First-principles data

Within HSE06 + SOC, free carriers (electrons) in MoMg3O6 (space group R-3) is found to have a thermopower S with 1e+18 carriers/cm³ at 900 K of -845 uV/K, a thermopower S with 1e+19 carriers/cm³ at 900 K of -646 uV/K, a thermopower S with 1e+20 carriers/cm³ at 900 K of -448 uV/K and a thermopower S with 1e+21 carriers/cm³ at 900 K of -249 uV/K.

Free carriers (electrons) in AgLaOS (space group P4/nmm) was studied in HSE06 + SOC, where its thermopower S with 1e+18 carriers/cm³ at 900 K equals -516 uV/K, its thermopower S with 1e+19 carriers/cm³ at 900 K equals -320 uV/K and its thermopower S with 1e+20 carriers/cm³ at 900 K equals -144 uV/K.

Within r2SCAN + SOC, p-type conduction in AsSe2 (space group C2/m) (remark: The undoped crystal's own electrons and holes change the coefficient by 10 μV/K or more up to 10¹⁹ per cm³ at 900 K, and the second set's often at heavier doping and lower temperature too. Those values hang on the gap, and on giving electrons and holes the same relaxation time. r2SCAN usually makes a gap too narrow. HSE06 gives these bands a gap of 1.06 eV) is found to have a thermopower S with 1e+18 carriers/cm³ at 900 K of 182 uV/K, a thermopower S with 1e+19 carriers/cm³ at 900 K of 400 uV/K, a thermopower S with 1e+20 carriers/cm³ at 900 K of 233 uV/K and a thermopower S with 1e+21 carriers/cm³ at 900 K of 102 uV/K.

Free carriers (electrons) in rock-salt NaI was studied in HSE06 + SOC, where its thermopower S with 1e+18 carriers/cm³ at 900 K equals -470 uV/K, its thermopower S with 1e+19 carriers/cm³ at 900 K equals -275 uV/K and its thermopower S with 1e+20 carriers/cm³ at 900 K equals -109 uV/K.

Within HSE06 + SOC, free carriers (electrons) in BeNaSb (space group P6_3/mmc) is found to have a thermopower S with 1e+18 carriers/cm³ at 900 K of -726 uV/K, a thermopower S with 1e+19 carriers/cm³ at 900 K of -532 uV/K, a thermopower S with 1e+20 carriers/cm³ at 900 K of -336 uV/K and a thermopower S with 1e+21 carriers/cm³ at 900 K of -156 uV/K.

Within r2SCAN + SOC, free carriers (electrons) in Nb2O3 (space group R-3) (remark: The undoped crystal's own electrons and holes change the coefficient by 10 μV/K or more up to 10¹⁹ per cm³ at 300 K, up to 10²¹ at 600 K and up to 10²¹ at 900 K, and the second set's often at heavier doping and lower temperature too. Those values, of which some even have their sign reversed, hang on the gap, and on giving electrons and holes the same relaxation time. r2SCAN usually makes a gap too narrow. HSE06 gives these bands a gap of 0.49 eV; The electrons are so heavy that they may hop rather than move in bands, which the calculation assumes) is found to have a thermopower S with 1e+18 carriers/cm³ at 900 K of 133 uV/K, a thermopower S with 1e+19 carriers/cm³ at 900 K of 131 uV/K, a thermopower S with 1e+20 carriers/cm³ at 900 K of 110 uV/K and a thermopower S with 1e+21 carriers/cm³ at 900 K of -146 uV/K.

Within r2SCAN + SOC, p-type conduction in BeHg3Te4 (space group P-43m) (remark: The undoped crystal's own electrons and holes change the coefficient by 10 μV/K or more up to 10¹⁹ per cm³ at 600 K and up to 10¹⁹ at 900 K, and the second set's often at heavier doping and lower temperature too. Those values, of which some even have their sign reversed, hang on the gap, and on giving electrons and holes the same relaxation time. r2SCAN usually makes a gap too narrow. HSE06 gives these bands a gap of 0.63 eV) is found to have a thermopower S with 1e+18 carriers/cm³ at 900 K of -111 uV/K, a thermopower S with 1e+19 carriers/cm³ at 900 K of 204 uV/K, a thermopower S with 1e+20 carriers/cm³ at 900 K of 251 uV/K and a thermopower S with 1e+21 carriers/cm³ at 900 K of 106 uV/K.

Within HSE06 + SOC, holes in ZnSe2O5 (space group Pbcn) is found to have a thermopower S with 1e+18 carriers/cm³ at 900 K of 689 uV/K, a thermopower S with 1e+19 carriers/cm³ at 900 K of 491 uV/K, a thermopower S with 1e+20 carriers/cm³ at 900 K of 296 uV/K and a thermopower S with 1e+21 carriers/cm³ at 900 K of 118 uV/K.